We ran r2SCAN with HSE06 band edges on O-site S in triclinic Ag2Mo2O7 (2i site at (0.14, 0.75, 0.84), in equilibrium with the host's decomposition products) (remark: further charges may be stable) and found that its formation energy for EF in the middle of the band gap is 5.50 eV.
We ran r2SCAN with HSE06 band edges on O-site Cl in rhombohedral CuScO2 (Δμ at the growth limit of lowest defect ΔHf) (remark: further charges may be stable) and found that its formation energy for EF in the middle of the band gap is 2.78 eV.
When Tl-site Pb in monoclinic Tl2HfSe3 (P21/m) (2e site, x = 0.75, y = 0.25, z = 0.5, in the growth limit that most favours the defect) is calculated with r2SCAN+rVV10 with HSE06 band edges, the formation energy for EF in the middle of the band gap is 0.34 eV.
We ran r2SCAN+rVV10 with HSE06 band edges on a Sc-site vacancy in rhombohedral ScSbSe3 (R3m) (Δμ at the growth limit of lowest defect ΔHf) (remark: further charges may be stable) and found that its formation energy for EF in the middle of the band gap is -0.15 eV.
When N on S's site in CuAlTeS (Cc) (in the growth that favours it most) is calculated with r2SCAN with HSE06 band edges (remark: further charges may be stable), the formation energy for EF in the middle of the band gap is 1.70 eV.
When the Li self-interstitial in beta-Li3TaO4 (Δμ at the growth limit of lowest defect ΔHf) is calculated with r2SCAN with HSE06 band edges, the formation energy for EF in the middle of the band gap is -0.22 eV.
When a Te-site vacancy in β-PbTeO3 (Δμ at the growth limit of lowest defect ΔHf) is calculated with r2SCAN with HSE06 band edges (remark: further charges may be stable), the formation energy for EF in the middle of the band gap is 3.89 eV.
We ran r2SCAN+rVV10 with HSE06 band edges on the Se self-interstitial in tetragonal Cu2MoSe4 (P-42m) (Δμ at the growth limit of lowest defect ΔHf) and found that its formation energy for EF in the middle of the band gap is 1.52 eV.
When antisite C on the Si sublattice in 15R-SiC (3a site at x = 0, y = 0, z = 0.27, growth conditions giving the lowest defect formation energy) is calculated with r2SCAN with HSE06 band edges, the formation energy for EF in the middle of the band gap is 3.29 eV.
When a Te-site vacancy in monoclinic Cu2InGaTe2Se2 (C2) (Δμ at the growth limit of lowest defect ΔHf) is calculated with r2SCAN+rVV10 with HSE06 band edges (remark: further charges may be stable), the formation energy for EF in the middle of the band gap is 2.14 eV.
We ran r2SCAN with HSE06 band edges on O-site F in monoclinic Bi2TeO6 (P21/c) (defect on 4e at 0.26, 0.78, 0.1, at the chemical potentials of the phases the host would decompose to) and found that its formation energy for EF in the middle of the band gap is 0.88 eV.
We ran r2SCAN+rVV10 with HSE06 band edges on the S self-interstitial in monoclinic AsSF (P21/m) (Δμ at the growth limit of lowest defect ΔHf) (remark: further charges may be stable) and found that its formation energy for EF in the middle of the band gap is 0.82 eV.